Q: What does r2SCAN+rVV10 give for MgTiO₃(0001) on a GaSb(111)A substrate?
A: The work per unit area to separate the interface into two free surfaces is 0.871 J m⁻², the shortest nearest-neighbour distance across the interface is 2.07 Å and the interface dipole is -2.06 eV.

Task: estimate the r2SCAN+rVV10 result for FeNi₃(110) on a Te(10-10) substrate (remark: this method failed a lab check: work of separation).
Answer: work per unit area to separate the interface into two free surfaces 2.66 J m⁻²

Q: What does r2SCAN+rVV10 give for TiN(001) in contact with FeSi-type RhSi(110)?
A: The reversible work per unit area to separate the interface into two free surfaces is 1.71 J m⁻², the effective work of adhesion min(W_sep, 2γ_metal) is 1.71 J m⁻², the Young contact angle θ_Y is 92 degrees and the equilibrium interface separation d_eq is 1.87 Å.

Task: estimate the r2SCAN+rVV10 result for cubic CdSe(110) on a Bi₂O₂Se(103) substrate.
Answer: work per unit area to separate the interface into two free surfaces 0.636 J m⁻², shortest nearest-neighbour distance across the interface 2.22 Å and interface dipole 0.696 eV

Q: What does r2SCAN+rVV10 give for SrTiO₃(110) on a TiS₃(001) substrate, lattice match 2?
A: The work per unit area to separate the interface into two free surfaces is 0.321 J m⁻², the shortest nearest-neighbour distance across the interface is 2.77 Å and the interface dipole is 0.0814 eV.

Task: estimate the r2SCAN+rVV10 result for TmTl(110) on a Sr₂Si(100) substrate (remark: this method failed a lab check: work of separation).
Answer: work per unit area to separate the interface into two free surfaces 0.935 J m⁻²

Q: What does r2SCAN+rVV10 give for Rh(100) on an Ag₂O₃(010) substrate (remark: this method failed a lab check: work of separation)?
A: The work per unit area to separate the interface into two free surfaces is 4.81 J m⁻².

Task: estimate the r2SCAN+rVV10 result for ZnSnO₃(11-20) on a Zn₂V₂O₇(111) substrate.
Answer: work per unit area to separate the interface into two free surfaces 1.78 J m⁻², shortest nearest-neighbour distance across the interface 1.80 Å and interface dipole 0.04 eV

Task: estimate the r2SCAN+rVV10 result for HgCdTe₂(100) [zincblende (110)] on a cubic ZnS(110) substrate.
Answer: work per unit area to separate the interface into two free surfaces 0.274 J m⁻², shortest nearest-neighbour distance across the interface 2.65 Å and interface dipole -0.413 eV

Q: What does r2SCAN+rVV10 give for Ti₃Al(10-10) on a MgO(100) substrate (remark: this method failed a lab check: work of separation)?
A: The work per unit area to separate the interface into two free surfaces is 1.79 J m⁻².

Task: estimate the r2SCAN+rVV10 result for LaZn₅(0001) on a Pt(111) substrate.
Answer: work per unit area to separate the interface into two free surfaces 4.44 J m⁻², shortest nearest-neighbour distance across the interface 2.54 Å and Φ(LaZn₅) − Φ(Pt) -1.40 eV

Task: estimate the r2SCAN+rVV10 result for monoclinic HfZrO₄(001) [ferroelectric hafnia (100)] on a MnF₂(100) substrate, lattice match 2.
Answer: work per unit area to separate the interface into two free surfaces 0.965 J m⁻², shortest nearest-neighbour distance across the interface 2.06 Å and interface dipole -0.350 eV

Q: What does r2SCAN+rVV10 give for P42/mnm IrO2(100) on Pbcn W2C(101)?
A: The work per unit area to separate the interface into two free surfaces is 4.16 J m⁻², the shortest nearest-neighbour distance across the interface is 1.95 Å and the Φ(IrO₂) − Φ(W₂C) is 1.90 eV.

Task: estimate the r2SCAN+rVV10 result for ZnAl₂Se₄(100) on a BaMoO₄(001) substrate.
Answer: work per unit area to separate the interface into two free surfaces 0.206 J m⁻², shortest nearest-neighbour distance across the interface 3.16 Å and interface dipole -0.397 eV

Task: estimate the r2SCAN+rVV10 result for F-43m NiMnSb(100) on P4/mmm TiAlN2(001) [rock salt (100)].
Answer: work per unit area to separate the interface into two free surfaces 3.78 J m⁻², shortest nearest-neighbour distance across the interface 1.89 Å and Φ(NiMnSb) − Φ(TiAlN₂) 2.22 eV

Task: estimate the r2SCAN+rVV10 result for Bi₄Te₃(10-14) on a Si(100) substrate.
Answer: work per unit area to separate the interface into two free surfaces 1.46 J m⁻², shortest nearest-neighbour distance across the interface 2.53 Å and interface dipole -0.380 eV